DFT results

Formula, Space group, Case, Functional, Remark, Result
orthorhombic ordered Mg0.5Cd0.5Te, Pmc2_1, "tellurium vacancy defect, Wyckoff site 2a, x = 0, y = 0.16, z = 0.63", r2SCAN+rVV10 with HSE06 band edges, further charges may be stable, charge-state transition level (+2/0) referenced to the VBM 1.06 eV; charge-state transition level (+2/0) under the CBM 1.35 eV; charge-state transition level (0/-2) referenced to the VBM 2.13 eV; charge-state transition level (0/-2) under the CBM 0.29 eV
rhombohedral Mg3TeO6, R3, "oxygen vacancy defect, Wyckoff 9b, (x, y, z) = (0.05, 0.37, 0.28)", r2SCAN with HSE06 band edges, further charges may be stable, charge-state transition level (+2/+1) referenced to the VBM 2.36 eV; charge-state transition level (+2/+1) under the CBM 2.67 eV; charge-state transition level (+1/0) referenced to the VBM 2.83 eV; charge-state transition level (+1/0) under the CBM 2.20 eV